formula & space group & method & remark & result \\
\hline
delafossite CuCrO$_2$ & - & DFT-LDA & in its own antiferromagnetic order & magnetic moment per formula unit 0.00 μB \\
Bi$_2$ZrO$_5$ & P4$_2$/n, no. 86 & r²SCAN+rVV10 & - & total magnetic moment 0.00 μB/formula unit \\
Co$_3$AgC & Pm$\bar{3}$m, no. 221 & DFT-LDA & another spin order may be lower & total magnetic moment 2.09 μB/formula unit \\
Hg$_4$MnTe$_5$ & I$\bar{4}$, no. 82 & r²SCAN+rVV10 & - & magnetic moment per formula unit 0.00 μB \\
Co$_2$Fe$_3$Sn$_3$ & Pmmm, no. 47 & r2SCAN meta-GGA & another spin order may be lower & magnetic moment 8.50 μB/formula unit \\
BeV$_2$O$_4$ & I4$_1$/a, no. 88 & r²SCAN+U & - & total spin moment per formula unit 0.00 μB \\
Zr6AlGe & Fm-3m & r2SCAN meta-GGA & - & magnetic moment 0.00 μB/formula unit \\
NaNbO$_2$ & R3m, no. 160 & r2SCAN meta-GGA & - & total magnetic moment 0.00 μB/formula unit \\